First-principles data

r²SCAN gives ZrSi2O6 (11-1) [C2/c, No. 15] a γ_surf of 1.00 J/m^2. r2SCAN+rVV10 gives AuCuAs2Te2 (110) [Cc, No. 9] a γ_surf of 0.40 J/m^2. LDA gives PtK2H4 (100) [P4_2/mnm, No. 136] (5.6 Å thick) (remark: doubtful: it includes the strain energy of another functional's geometry) a γ_surf of 0.26 J/m^2. r²SCAN predicts that cerium(III) nitride (100) [Fm-3m, No. 225] (CeN termination above CeN) has a γ_surf of 0.90 J/m^2. r²SCAN gives AlGa4Ru6Cr (100) [Immm, No. 71] a γ_surf of 2.11 J/m^2. r2SCAN+rVV10 predicts that ZnCd2Se3 (100) [Cmc2_1, No. 36] has a γ_surf of 0.46 J/m^2. r2SCAN+rVV10 predicts that In4As3Te (001) [I-42m, No. 121] (half a layer of As termination above 2 In) has a γ_surf of 0.61 J/m^2. r2SCAN+rVV10 predicts that the (10-1) surface of Ag2Te17 [C2] (remark: may be polar) has a γ_surf of 0.30 J/m^2. r²SCAN gives Co2Ta3Si (311) [Fd-3m, No. 227] a γ_surf of 2.92 J/m^2. r2SCAN+rVV10 predicts that ZnYAsO (102) [P4/nmm, No. 129] has a γ_surf of 0.92 J/m^2. GGA-PBEsol predicts that CrRbF6 (11-20) [R-3, No. 148] (7.5 Å thick) has a γ_surf of 0.08 J/m^2. r²SCAN predicts that the (100) surface of TaCu3Po4 [P-43m] has a γ_surf of 0.36 J/m^2. r²SCAN predicts that Li2Na4O (0001) [P-3m1, No. 164] has a γ_surf of 0.09 J/m^2. r²SCAN gives Sn2Rb2O3 (01-15) [R-3m, No. 166] a γ_surf of 0.43 J/m^2. r²SCAN predicts that SnGa2ZnP4 (112) [I-4, No. 82] (remark: may be polar) has a γ_surf of 1.03 J/m^2. LDA gives Sn4NiCo (11-20) [R-3m, No. 166] (6.5 Å thick) (remark: doubtful: it includes the strain energy of another functional's geometry) a γ_surf of 1.05 J/m^2. r²SCAN predicts that Al3Sc5 (131) [C2/m, No. 12] has a γ_surf of 1.42 J/m^2. r²SCAN predicts that Mn4Si2B (110) [I4/mmm, No. 139] has a γ_surf of 1.49 J/m^2. r2SCAN+rVV10 predicts that the (010) surface of Ag2Br [Cmcm] has a γ_surf of 0.15 J/m^2. r²SCAN gives the (100) surface of YB4 [P4/mbm] (ending in YB over B) a γ_surf of 2.60 J/m^2. r²SCAN predicts that the (201) surface of CsGaBr4 [Pna21] has a γ_surf of 0.07 J/m^2. optB86b-vdW predicts that Ta2Se (001) [P4/nmm, No. 129] has a γ_surf of 0.27 J/m^2. r²SCAN gives the (001) surface of SrCu2Al2 [I4/mmm] a γ_surf of 1.12 J/m^2. r²SCAN gives the (5-4-13) surface of V8Ga [R-3] a γ_surf of 2.56 J/m^2.